Simulation summary

## tetragonal LiLaPH [P4/nmm, No. 129]
r²SCAN results
electron effective mass m*: 0.35 m_e